First-principles data

1. BaGeSi3O9 (P-6c2), Si on Ge's site: r²SCAN with HSE06 band edges transition level above valence band (+1/0) 0.88 eV, transition level below conduction band (+1/0) 5.12 eV
2. α-TeO2 (P41212), O vacancy: HSE (remark: further charges may be stable) transition level above valence band (+2/0) 1.91 eV, transition level below conduction band (+2/0) 2.25 eV
3. 15R-SiC (R3m), lithium interstitial (Li$_{i}$): HSE transition level above valence band (+1/0) 2.81 eV, transition level below conduction band (+1/0) 0.05 eV
4. dolomite-type MgSn(BO$_3$)$_2$, substitutional beryllium impurity at the boron site (Be$_{B}$): r²SCAN with HSE06 band edges transition level above valence band (0/-1) 2.00 eV, transition level below conduction band (0/-1) 3.85 eV